Simulation summary

HSE06 run on La6GeSe5 [C2/m], (010) surface, 19.3 Å film finished: calculated band gap = 0.00 eV
HSE06 run on C7H5N3S2 [P21/c] finished: calculated band gap = 2.81 eV
r²SCAN+SOC run on C1 Ge3 Sn2 [P3m1] finished: calculated band gap = 0.00 eV
HSE06 run on Ir1 Mg1 Rh1 Si1 [F-43m] finished: calculated band gap = 0.00 eV
SOGGA run on Cl1 F3 Sn2 [Cmcm] finished: calculated band gap = 2.83 eV
r2SCAN run on Ga9 Ir2 La1 [P6/mmm] finished: calculated band gap = 0.00 eV
HSE06 run on Eu2 Se3 Tl1 [Immm] finished: calculated band gap = 0.00 eV
LDA run on orthorhombic KNbO3, under +2.25% shear between [001] and [100] finished: calculated band gap = 2.11 eV
r2SCAN run on B1 C1 Co2 La1 [Cmcm] finished: calculated band gap = 0.00 eV
HSE03 run on Mg1 S3 Te2 Zn4 [R3m], (11-20) face, 8.0 Å thin film finished: calculated band gap = 2.75 eV
HSE06 run on Cu4 P3 Se4 [P-1] finished: calculated band gap = 1.72 eV
HSE06 run on Cl2 Fe5 O18 Te6 [P1] finished: calculated band gap = 1.17 eV
HSE06 run on Lu0.25Gd0.75TaO4 [P2/c], random alloy finished: calculated band gap = 5.69 eV
LDA run on S1 Sn1 Zn1 [P2_1/m], lattice fixed to that of HgSnS finished: calculated band gap = 0.00 eV
AM05 run on Nb7Pb [I4/mmm] finished: calculated band gap = 0.00 eV
HSE06 run on Sn1 Zr1 [Cmcm] finished: calculated band gap = 0.00 eV
r2SCAN run on Nb1 V1 W1 [Cmme] finished: calculated band gap = 0.00 eV
HSE06+D3 run on F1 Ga1 S1 [R3m], under an applied pressure of 8 GPa finished: calculated band gap = 4.99 eV
r2SCAN run on Ba1 Ga2 Ir1 [P6_3/mmc] finished: calculated band gap = 0.00 eV
HSE12s run on Lu2 O12 Pb2 W2 Zn1 [R-3] finished: calculated band gap = 3.78 eV
SCAN0 run on KCaCoH6 [F-43m] finished: calculated band gap = 5.81 eV
r²SCAN+SOC run on Be1 Cd2 Te4 Zn1 [R3m] finished: calculated band gap = 1.22 eV
HSE06 run on Cs2RbKV2O7 [C2/m] finished: calculated band gap = 5.14 eV
r2SCAN run on Sc2 Si5 V4 [Ibam] finished: calculated band gap = 0.00 eV